According to r²SCAN with HSE06 band edges, the VRh/N-terminated diamond(110) interface (remark: this method failed its lab check) has an electron barrier of 2.62 eV and a hole barrier of 2.67 eV.
At the r2SCAN level, monoclinic Ti₂W₂C₃ (C2/m, #12) shows a mean Bader charge (Ti) of 1.66 e, a mean Bader charge (W) of 1.00 e and a mean Bader charge (C) of -1.77 e.
According to r2SCAN, cubic Mn₂CrSi (Fm-3m, #225) has an absorption of a small sphere in water (400 to 700 nm) of 12 μm²/μm³ and an absorption of a small sphere in water (700 to 1350 nm) of 6.0 μm²/μm³.
According to HSE06 with spin–orbit coupling, electrons in Sr3MgPtO6 (R-3c) (remark: The electrons are so heavy that they may hop rather than move in bands, which the calculation assumes) has a Seebeck coefficient at 900 K (doping 1e+18 per cm³) of -878 μV/K, a Seebeck coefficient at 900 K (doping 1e+19 per cm³) of -679 μV/K, a Seebeck coefficient at 900 K (doping 1e+20 per cm³) of -481 μV/K and a Seebeck coefficient at 900 K (doping 1e+21 per cm³) of -282 μV/K.
At the optB88-vdW level, orthorhombic LaAu (Pnma, #62) shows a formation energy of -0.8 eV/atom.
According to r²SCAN+rVV10, I4/m Ti5Te4(110) on P42/mnm MgF2(100) (remark: this method failed a lab check: work of separation) has a work of separation of 0.31 J/m².
According to r2SCAN, Sr4YIn5 (P4/mmm) has a width of hyperbolic range of 0.00 eV and a mean interband ε2 from 800 to 2500 nm of 25.
At the HSE06 level, RbKAgBr3 (P21/m) shows a calculated least direct gap of 3.78 eV and a calculated band gap with spin-orbit coupling of 3.69 eV.
According to r²SCAN+rVV10, ZnSe(100) deposited on LaCuOSe(102) has a work of separation of 0.812 J/m², a shortest distance across of 1.95 Å and an interface dipole of 0.873 eV.
At the r2SCAN level, monoclinic La₅Au (Cm, #8) shows a magnetic moment of 0.0 μB/atom.
At the r2SCAN level, rhombohedral La₆WO₁₂ (R-3, #148) shows a calculated band gap of 3.6 eV.
According to r²SCAN and r²SCAN+rVV10, Ge4Te3Se (R3m) has a highest polar longitudinal frequency of 184 cm-1.
At the r²SCAN+rVV10 level, cubic La₃MgO (Pm-3m, #221) shows a mean linear thermal expansion at 300 K in the full quasi-harmonic approximation by r2SCAN of 11.1 10⁻⁶/K and a share of the positive part of the expansion at 300 K that modes with a negative Grüneisen parameter cancel, by r2SCAN with dispersion forces of 0.00 %.
According to r2SCAN, monoclinic K₂MoAs₂O₉ (P2₁/c, #14) has a calculated band gap of 3.1 eV.
At the r²SCAN with HSE06 band edges level, a vacancy on the O sublattice (V_{O}) in orthorhombic Ga₂GeO₅ (Pnnm, #58) (on the 4g position, fractional coordinates 0.07, 0.14, 0) (remark: further charges may be stable; The perfect crystal gains by a distortion that a defect or a carrier set off in another calculation, so it is probably unstable at 0 K, and these numbers are for the undistorted form) shows an emission width at 300 K (hole capture at charge 0) of 0.72 eV.
According to r2SCAN, CuO (P42/mmc) (+4.5% biaxial strain in the (100) plane, other dimensions held) has a lowest optical phonon at the zone centre (negative if imaginary) of 171.4 cm⁻¹.